Task: estimate the HSE06 result for the point defect V_Ge in Ba2Ge2Te5 (#33) (Wyckoff site 4a, x = 0.06, y = 0.52, z = 0.36) (remark: further charges may be stable).
Answer: transition level above valence band (+2/0) 0.50 eV, transition level below conduction band (+2/0) 0.84 eV, transition level above valence band (0/-2) 1.09 eV and transition level below conduction band (0/-2) 0.25 eV

Q: What does r2SCAN give for BaGe2P2 (P42mc)?
A: The mean phonon frequency (Ba) is 72 cm-1, the mean phonon frequency (Ge) is 185 cm-1 and the mean phonon frequency (P) is 252 cm-1.

Task: estimate the LDA result for Ga substituting for Cu in Cu (Fm-3m) (1 in 27) (remark: doubtful: it includes the strain energy of another functional's geometry).
Answer: substitution energy -0.5 eV

Q: What does r²SCAN+rVV10 give for LaAuSnTe3 (#63)?
A: The mean Bader charge (La) is 1.68 e, the mean Bader charge (Au) is -0.48 e, the mean Bader charge (Sn) is 0.81 e and the mean Bader charge (Te) is -0.67 e.

Q: What does r2SCAN give for Ba2PbSi2O6(SO4) (#62)?
A: The distance to the next valence band is 0.00 eV.

Q: What does r2SCAN give for MgIr4Al3 (#123)?
A: The shear modulus is 137 GPa, the Young's modulus is 343 GPa, the Poisson ratio is 0.25, the density is 13.3 g/cm³, the hydrostatic bulk modulus is 229 GPa and the universal anisotropy index is 0.00.

Task: estimate the r2SCAN result for ScMgGe (#62).
Answer: states at the Fermi level per eV per atom of its element (Sc 3d) 1.16, states at the Fermi level per eV per atom of its element (Ge 4s) 0.011 and states at the Fermi level per eV per atom of its element (Ge 4p) 0.11

Q: What does r2SCAN give for FrNd(SO4)2 (#147)?
A: The hole mass (in the ab plane) is 7.8 m_e and the hole mass (along c) is 14 m_e.

Task: estimate the PBEsol, with the gap widened to HSE06's result for RhAsS (P213).
Answer: electronic permittivity with the gap widened to HSE06's 15.6 and static permittivity with the gap widened to HSE06's 19.9

Task: estimate the r²SCAN+rVV10 result for SrAl2Te4 (#97).
Answer: quadrupole coupling size (Al) 1.46 MHz, highest NQR line (Al) 0.433 MHz, field gradient Vzz (Te) -24.6 ×10²¹ V/m² and field gradient's asymmetry (Te) 0.42

Task: estimate the r2SCAN result for LaPt2ZnSi (#129).
Answer: calculated band gap with spin-orbit coupling 0.00 eV

Task: estimate the r2SCAN result for the Sr3Mg2In(11-20) surface (#164) (Sr3Mg2In-terminated, with Sr3Mg2In beneath).
Answer: outer atoms move out from slab middle (In) -0.31 Å

Task: estimate the r2SCAN result for HfZrAu2Ga2 (#187).
Answer: shear modulus 68.0 GPa, Young's modulus 176 GPa, Poisson ratio 0.29, density 12.2 g/cm³, hydrostatic bulk modulus 139 GPa and universal anisotropy index 0.18

Q: What does r²SCAN+U give for Bi4MnFe3O12 (#1)?
A: The energy above hull is 17 meV/atom, the density is 8.27 g/cm³ and the formation energy with spin-orbit coupling is -1.469 eV/atom.

Q: What does HSE06 give for HgCd4Se2Te3 (#160)?
A: The formation energy is -0.6 eV per atom.

Task: estimate the r2SCAN result for Pd6Au5Zn (#65).
Answer: interband ε2 (0.5 eV) 25, interband ε2 (0.75 eV) 21, interband ε2 (1 eV) 30, interband ε2 (1.25 eV) 31, interband ε2 (1.5 eV) 29 and interband ε2 (2 eV) 17

Q: What does r²SCAN+rVV10 give for TlInGaBr3 (#11)?
A: The volume is 31 Å³ per atom.

Q: What does TASK give for the cotunnite PbCl2(100) surface (#62) (film thickness 7.7 Å)?
A: The surface ionization energy is 7.0 eV.

Q: What does derived from diffusion Monte Carlo on cohesion (with LDA's fixed nodes) and from the RPA on formation and cohesion (on r²SCAN's orbitals) give for Ca5P8 (#12)?
A: The shortfall of the RPA's cohesive energy is 0.09 eV per atom.

Q: What does r²SCAN+rVV10 give for Sn3Te3Se (#11)?
A: The shear modulus is 18.7 GPa, the Young's modulus is 48.3 GPa, the Poisson ratio is 0.29, the density is 6.28 g/cm³, the hydrostatic bulk modulus is 37.4 GPa and the universal anisotropy index is 1.1.

Task: estimate the r2SCAN result for CaNi2Ga (#166).
Answer: states at the Fermi level 0.63 per eV per atom

Task: estimate the r2SCAN result for SiO2 (C2/c).
Answer: energy above hull 19 meV/atom, cohesive energy 6.45 eV/atom and density 1.85 g/cm³
In experiments on SiO2 (amorphous, fused quartz glass), the density is 2.2 g/cm³ (293 K). In experiments on SiO2 (phase not stated), the cohesive energy is 1864.9 kJ/mol (standard enthalpy of atomization).

Task: estimate the HSEsol result for Cs2Cd3Te4 (Ibam).
Answer: calculated least direct gap 2.40 eV
Measurements on it find a band gap of 2.45 eV (direct).

Task: estimate the r²SCAN with HSE06 band edges result for Mg on Si's site in Mg2SiO4 (Cmc21) (remark: further charges may be stable).
Answer: transition level above valence band (-1/-2) 2.17 eV and transition level below conduction band (-1/-2) 4.57 eV

Q: What does HSE06 give for TaW6 (#139)?
A: The density of states within about 0.2 eV of the Fermi level is 0.289 states/eV per atom.

Task: estimate the r²SCAN+rVV10 with HSE06 band edges result for the cubic NbN(100)/cubic Ge(100) interface (remark: this method failed a lab check: a barrier's change between two metals on one substrate).
Answer: electron barrier 0.899 eV and hole barrier -0.228 eV

Q: What does r2SCAN give for Li3SrTcN3 (#148)?
A: The energy above hull is 0.0 meV/atom, the cohesive energy is 4.14 eV/atom and the density is 4.27 g/cm³.

Task: estimate the PBEsol result for In4PAsSb2 (Pmm2) (+1% biaxial strain in the (001) plane).
Answer: lowest optical phonon at the zone centre (negative if imaginary) 34.21 cm⁻¹

Q: What does r2SCAN give for LiNi2Sn (#225)?
A: The formation energy is -0.2 eV per atom.

Task: estimate the r²SCAN+rVV10 with HSE06 band edges result for cubic NaCl(100) with a tetragonal AlInP2(001) [zincblende (100)] overlayer.
Answer: valence offset (film less substrate) 3.68 eV and conduction offset (film less substrate) -0.816 eV

Task: estimate the r2SCAN result for PaSiO4F (#12).
Answer: mean Bader charge (Pa) 3.18 e, mean Bader charge (Si) 3.33 e, mean Bader charge (O) -1.44 e and mean Bader charge (F) -0.73 e

Q: What does r2SCAN give for ordered Mg1.5Zn1.5Pd (#63)?
A: The field gradient Vzz (Pd) is 2.82 ×10²¹ V/m², the field gradient's asymmetry (Pd) is 0.02, the quadrupole coupling size (Pd) is 45.0 MHz and the highest NQR line (Pd) is 13.5 MHz.